crystal	space group	case	theory	remark	result
monoclinic ordered In0.25Ga0.75P0.75As0.25	Cm	-	r2SCAN+D4	-	theoretical minimum direct energy gap 1.376 eV
orthorhombic Ca4As3	Pbam	Se_As defect, site 8i at 0.16 0.18 0.23, in the growth that favours it most	r2SCAN+rVV10 with HSE06 band edges	further charges may be stable	defect formation energy of the +1 charge state for EF at the valence band edge -0.18 eV; defect formation energy of the 0 charge state for EF at the valence band edge 0.66 eV
rock-salt ErSb	-	holes	HSE06	-	thermoelectric power at room temperature and a carrier density of 1e+18 cm⁻³ -5 uV/K; thermoelectric power at room temperature and a carrier density of 1e+19 cm⁻³ -5 uV/K; thermoelectric power at room temperature and a carrier density of 1e+20 cm⁻³ -4 uV/K; thermoelectric power at room temperature and a carrier density of 1e+21 cm⁻³ 4 uV/K
Zn2SiO4-III	-	-0.5% biaxial strain in the (010) plane	rigid-ion Morse (force field)	-	strain-induced change in total energy 0.216 meV per atom; average of the two in-plane principal stresses (tension taken as positive) -0.551 GPa
lithiowodginite (LiTa3O8)	-	(010) surface plane, 2 O termination above 2 O and 2 Ta, from the bulk band edges	r2SCAN	-	surface electron affinity 5.53 eV
ThSi2-type YSi2	-	Nb_Si defect, 1 in 20	HSE06	-	energy of substitution 0.60 eV
TaGeSi	C2/c	-	r2SCAN+SOC	-	N(E) within ~0.2 eV of EF 0.259 states/eV per atom
BaLaPd2P2	P-3m1	at 1.5 GPa	PET-MAD-S 1.6 (machine-learned potential)	-	frequency of the lowest Γ-point optical mode (negative values denote imaginary frequencies) 76.68 cm⁻¹
orthorhombic PtSn4	Ccce	-	r2SCAN	-	hyperbolic window width 0.00 eV; average interband ε₂ between 800 and 2500 nm 62
tetragonal Ba2Cu2BiSb	P-4m2	-	HSE06	-	frequency of the lowest Γ-point optical mode (negative values denote imaginary frequencies) -39.43 cm⁻¹
cubic LiCa2Al	Fm-3m	-	r2SCAN	-	Ca 3d partial density of states at the Fermi level per eV per Ca atom 0.48; Al 3p partial density of states at the Fermi level per eV per Al atom 1.26
tetragonal CuPSe3	P42/mnm	-	r2SCAN	-	Cu 3d PDOS per atom integrated over occupied states 9.7; mean energy of the filled copper 3d states measured from the valence band edge -1.89 eV; P 3p PDOS per atom integrated over occupied states 3.0; Se 4p PDOS per atom integrated over occupied states 4.4; mean energy of the filled selenium 4p states measured from the valence band edge -3.39 eV
tetragonal ordered Cs1.5Rb0.5Se	P-4m2	-	PET-MAD-S 1.6 (machine-learned potential)	-	frequency of the lowest Γ-point optical mode (negative values denote imaginary frequencies) 39.88 cm⁻¹
interface of Ga0.1875In0.8125As with In0.875Al0.125As0.75P0.25 (substrate: In0.625Al0.375As(001))	-	-	HSE06 with spin–orbit coupling	-	band offset CBM(In0.875Al0.125As0.75P0.25) − CBM(In0.8125Ga0.1875As) 0.249 eV; band offset VBM(In0.8125Ga0.1875As) − VBM(In0.875Al0.125As0.75P0.25) 0.167 eV; theoretical band gap Eg of Ga0.1875In0.8125As 0.412 eV; theoretical band gap Eg of In0.875Al0.125As0.75P0.25 0.828 eV
trigonal Bi2Sn2Te5	P-3m1	-	r2SCAN+rVV10	-	C11 75.6 GPa; C12 18.5 GPa; C13 22.6 GPa; C33 41.2 GPa; C44 27.9 GPa; C14 -13.9 GPa
tetragonal ordered YNi2Ge0.5Si1.5	P-4m2	-	r2SCAN	-	EFG Vzz (Y) 3.02 ×10²¹ V/m²; yttrium electric field gradient (EFG) asymmetry parameter 0.22; EFG Vzz (Ge) -8.74 ×10²¹ V/m²; germanium electric field gradient (EFG) asymmetry parameter 0.00; magnitude of the Ge quadrupole coupling constant 41.4 MHz; highest NQR transition frequency for Ge 6.91 MHz